Simulation summary

With r2SCAN+rVV10, we obtain for the cubic SrZrO3(100)/Mg2NF(001) interface a work per unit area to separate the interface into two free surfaces of 2.53 J/m2, a shortest distance across the interface of 2.05 Å and an interface dipole (ID) of 0.06 eV.
With r2SCAN+rVV10, we obtain for the Ag(100)/Sc2Se3(111) interface (remark: this method failed a lab check: work of separation) a work per unit area to separate the interface into two free surfaces of 0.818 J/m2.
With r2SCAN+rVV10, we obtain for Pm-3m FeCo(110) on P-421m BaS3(100) (remark: this method failed a lab check: work of separation) a work per unit area to separate the interface into two free surfaces of 2.53 J/m2.
Calculations on the TiN(100)/Sr3As4(010) interface with r2SCAN+rVV10 (remark: this method failed a lab check: work of separation) yield a work per unit area to separate the interface into two free surfaces of 0.653 J/m2.
Calculations on Fm-3m NaCl(100) on I4/mmm K2MgH4(001) with r2SCAN+rVV10 yield a work per unit area to separate the interface into two free surfaces of 0.422 J/m2, a shortest distance across the interface of 2.75 Å and an interface dipole (ID) of 0.819 eV.
Calculations on Pmmn Cu3Al(100) on P3112 V6C5(0001) with r2SCAN+rVV10 yield a work per unit area to separate the interface into two free surfaces of 3.81 J/m2, a shortest distance across the interface of 1.96 Å and a contact potential of -0.576 eV.
With r2SCAN+rVV10, we obtain for Fm-3m DyH2(111) on Pmmn RuB2(100) a work per unit area to separate the interface into two free surfaces of 2.66 J/m2, a shortest distance across the interface of 1.30 Å and a contact potential of -1.99 eV.
With r2SCAN+rVV10, we obtain for the BeSe(110)/InSe(0001) [P63/mmc] interface a work per unit area to separate the interface into two free surfaces of 0.222 J/m2, a shortest distance across the interface of 3.66 Å and an interface dipole (ID) of -0.0297 eV.